{"compound": "TiPdGe", "space_group": "Pnma, No. 62", "system": "external pressure of 20 GPa", "method": "vdW-DF-C09", "computed E_gap [eV]": 0.0}
{"compound": "BaPdInGa", "space_group": "R3m", "method": "HSE06", "bulk elastic modulus [GPa]": 48}
{"compound": "Ca₄Zn₃In", "space_group": "I4/mmm, No. 139", "system": "(1 0 0) surface plane, 10.4-Å-thick slab", "method": "LDA", "remark": "doubtful: it includes the strain energy of another functional's geometry", "surface formation energy [J/m^2]": 1.0}
{"compound": "CaGa2Se4", "space_group": "Fddd", "system": "Ga on Ca's site, site 8a at 0.12 0.12 0.12", "method": "r²SCAN with HSE06 band edges", "ZPL (e⁻ capture at q = 0) [eV]": 2.01, "dFC (electron capture, initial charge state 0) [eV]": 0.62, "average phonon energy ⟨ħω⟩ for electron trapping at a defect of charge 0 [meV]": 18, "lower bound on the electron–phonon coupling strength (Huang–Rhys S) for electron capture at defect charge 0": 34.7, "classical electron capture barrier for charge state 0 [eV]": 0.78, "emission maximum assuming radiative electron capture by a center of charge 0 [eV]": 1.39}
{"compound": "Ni₂Ge₃O₈", "space_group": "C2/m, No. 12", "method": "Boltzmann equation in r²SCAN+U", "proportion of κ_lat due to intermode phonon tunnelling at 300 K (Boltzmann transport, r²SCAN+U) [%]": 2.10, "mean phonon Γ/ω at 300 K (r2SCAN+U BTE) [%]": 1.36}
{"compound": "SrSc₂O₄", "space_group": "Fd-3m, No. 227", "system": "conduction-band electrons", "method": "HSE06+SOC", "maximum power factor per unit relaxation time (PF/τ) at 300 K [×10¹⁰ W/(m K² s)]": 7.5, "maximum power factor per unit relaxation time (PF/τ) at 600 K [×10¹⁰ W/(m K² s)]": 22, "maximum power factor per unit relaxation time (PF/τ) at 900 K [×10¹⁰ W/(m K² s)]": 40}
{"compound": "Cs₂S(100) (Pnma)/ZnGeP₂(100) (I-42d)", "method": "r²SCAN+rVV10", "interface separation energy [J/m^2]": 0.875, "shortest distance across the interface [Å]": 2.35, "potential step due to the interface dipole [eV]": -3.41}
{"compound": "Sc₃Cu₂Au", "space_group": "P4/mmm, No. 123", "method": "r2SCAN", "ωp [eV]": 5.08, "root-mean-square Fermi velocity [×10⁵ m/s]": 5.34, "ρ0λ product [×10⁻¹⁶ Ω m²]": 10.7, "lowest plasma frequency ωp [eV]": 4.48, "ħω_p (max) [eV]": 5.36, "ρ0λ along the best axis [×10⁻¹⁶ Ω m²]": 9.25}
{"compound": "Mg₂AuAlTe₄", "space_group": "I-42m, No. 121", "method": "vdW-DF-cx", "hole effective mass (harmonic mean over directions) [mₑ]": 0.361, "Hill shear modulus [GPa]": 11.98, "VRH Young's modulus [GPa]": 32.87, "elastic stiffness c11 [GPa]": 51.87, "elastic stiffness c12 [GPa]": 39.67}
{"compound": "NaGaTe₂", "space_group": "I4/mcm, No. 140", "method": "r²SCAN+rVV10 and r²SCAN", "conduction-band Fröhlich electron–phonon coupling constant": 0.749, "polaron binding energy for electrons [meV]": 14, "polaron effective mass m*p (electron) [mₑ]": 0.25, "Frohlich coupling strength for holes": 1.15, "hole-polaron binding energy Eb [meV]": 22, "effective mass of the hole polaron [mₑ]": 0.61}
{"compound": "Ra₂PtCmO₆", "space_group": "Fm-3m, No. 225", "method": "r2SCAN", "absorptive part of the interband relative permittivity at 3 eV": 3.3, "absorptive part of the interband relative permittivity at 5 eV": 3.3}
{"compound": "Sr₂SnO₂SeS", "space_group": "Cm, No. 8", "method": "r2SCAN", "mean bond length at the S site for 2-fold coordination [Å]": 2.662, "mean bond length at the Se site for 2-fold coordination [Å]": 2.783}
{"compound": "GeMoO₅", "space_group": "P4/n, No. 85", "method": "HSE06", "computed E_gap [eV]": 4.1}
{"compound": "CuGeSbO5", "space_group": "C2/c", "method": "r2SCAN", "atomic volume [Å^3/atom]": 12}
{"compound": "Pm-3m KMgF3(110) on I-42d ZnCN2(110)", "method": "r²SCAN+rVV10 with HSE06 band edges", "valence band offset ΔEv (positive if lower in ZnCN₂) [eV]": -3.90, "conduction band offset ΔEc (positive if lower in ZnCN₂) [eV]": 0.975}
{"compound": "dissakisite-(La) (CaLaMgAl₂Si₃O₁₂(OH))", "method": "r2SCAN", "∂Eg/∂p [meV/GPa]": 56.1, "computed slope of Eg versus the natural logarithm of volume [eV]": -7.43, "computed aV (lowest direct gap) [eV]": -7.47, "bulk modulus [GPa]": 132}
{"compound": "Ca₁₂Zn₆Ga", "space_group": "Im-3, No. 204", "method": "r2SCAN", "Zn 3d electron count per atom (filled states)": 10, "Zn 3d-band center vs. EF (occupied states) [eV]": -7.32, "Ga 4s electron count per atom (filled states)": 1.7, "Ga 4s-band center vs. EF (occupied states) [eV]": -5.28, "Ga 4p electron count per atom (filled states)": 3.9, "Ga 4p-band center vs. EF (occupied states) [eV]": -0.87}
{"compound": "HfZrC", "space_group": "P3m1, No. 156", "method": "WC", "DOS near EF (about ±0.2 eV) [states/eV per atom]": 0.690, "mean Fermi velocity ⟨vF⟩ [10⁵ m/s]": 3.017}
{"compound": "Ti₂CuAl₃", "space_group": "Cmmm, No. 65", "system": "with the lattice vectors of Ti₂PtAl₃", "method": "vdW-DF3-opt1", "DOS near EF (about ±0.2 eV) [states/eV per atom]": 0.553}
{"compound": "CsBiZnTe3", "space_group": "Cmcm", "method": "a fit to the RPA's screening (on r²SCAN's bands)", "inverse screening length μ [Å⁻¹]": 1.11}
{"compound": "Be₂PN₃", "space_group": "Cmc2₁, No. 36", "method": "r2SCAN", "second-order elastic constant C11 [GPa]": 507, "second-order elastic constant C12 [GPa]": 104, "second-order elastic constant C13 [GPa]": 68.8, "second-order elastic constant C22 [GPa]": 501, "second-order elastic constant C23 [GPa]": 72.0, "second-order elastic constant C33 [GPa]": 586}
{"compound": "CsKLiBr₃", "space_group": "Cmcm, No. 63", "method": "r²SCAN+rVV10", "hole effective mass along the a axis [mₑ]": 1.7, "hole mass along the b-axis [mₑ]": 5.0, "hole effective mass along the c axis [mₑ]": 39}
{"compound": "ZnNiF₄", "space_group": "P-1, No. 2", "method": "r²SCAN+U", "rms displacement u_rms of F along [100] at T = 298 K [Å]": 0.107, "b-axis RMS displacement of F at 298 K [Å]": 0.105, "298 K rms displacement ⟨u_c²⟩^(1/2) of fluorine atoms [Å]": 0.102}
{"compound": "Au2SbS2", "space_group": "C2/m", "system": "electrons", "method": "r²SCAN+SOC", "remark": "The undoped crystal's own electrons and holes change the coefficient by 10 μV/K or more up to 10¹⁹ per cm³ at 900 K, and the second set's often at heavier doping and lower temperature too. Those values hang on the gap, and on giving electrons and holes the same relaxation time. r2SCAN usually makes a gap too narrow. HSE06 gives these bands a gap of 1.18 eV", "300 K Seebeck coefficient when doped to 1e+18 carriers per cubic centimeter [μV/K]": -483, "300 K Seebeck coefficient when doped to 1e+19 carriers per cubic centimeter [μV/K]": -286, "300 K Seebeck coefficient when doped to 1e+20 carriers per cubic centimeter [μV/K]": -97}
{"compound": "YMg2Zn9", "space_group": "R-3m", "method": "r2SCAN", "absorptive part of the interband relative permittivity at 0.5 eV": 80, "absorptive part of the interband relative permittivity at 0.75 eV": 60, "absorptive part of the interband relative permittivity at 1 eV": 42, "absorptive part of the interband relative permittivity at 1.25 eV": 41, "absorptive part of the interband relative permittivity at 1.5 eV": 37, "absorptive part of the interband relative permittivity at 2 eV": 33}
{"compound": "Na₂[B(OH)₄]Cl", "space_group": "P4/nmm, No. 129", "method": "r²SCAN+rVV10", "bulk elastic modulus [GPa]": 40}
{"compound": "RbMg(CO3)2", "space_group": "C2/c", "method": "HSE06", "computed E_gap [eV]": 0.2}
{"compound": "Ac₃ScRh₂O₉", "space_group": "P-3m1, No. 164", "method": "r2SCAN", "energy separation between the two highest valence bands [eV]": 0.00}
{"compound": "Cu₂BeSiSe₄", "space_group": "I-42m, No. 121", "method": "r2SCAN", "vibrational free energy F_vib at T = 50 K [meV atom⁻¹]": 38, "vibrational free energy F_vib at T = 100 K [meV atom⁻¹]": 35, "vibrational free energy F_vib at T = 200 K [meV atom⁻¹]": 17, "vibrational free energy F_vib at T = 298 K [meV atom⁻¹]": -10, "vibrational free energy F_vib at T = 600 K [meV atom⁻¹]": -135, "vibrational free energy F_vib at T = 1000 K [meV atom⁻¹]": -359}
{"compound": "ordered Ga₀.₆In₀.₄Bi", "space_group": "I-4m2, No. 119", "method": "PBEsol", "lowest optical phonon frequency at Γ (imaginary shown as negative) [cm-1]": 23.26}
{"compound": "EuCd₂Sb₂", "space_group": "P-3m1, No. 164", "method": "r²SCAN+rVV10", "N(EF) [per eV per atom]": 0.068}
{"compound": "YCoSi₂", "space_group": "Cmcm, No. 63", "method": "r2SCAN", "remark": "metallic, and in good metals electrons carry most of the heat", "carrier thermal conductivity at 300 K according to the Wiedemann–Franz law [W m⁻¹ K⁻¹]": 30, "B/G": 2.04, "longitudinal wave velocity [km s⁻¹]": 6.46, "shear wave velocity [km s⁻¹]": 3.51, "mean sound velocity vm [km s⁻¹]": 3.92, "θD [K]": 462, "κ_min [W m⁻¹ K⁻¹]": 1.2}